{"formula": "HfCuSn", "sg": "P63mc", "xc": "DFT-r2SCAN", "unit cell volume [Å³]": 110.1, "number of formula units Z": 2, "volume per atom [Å³]": 18.35}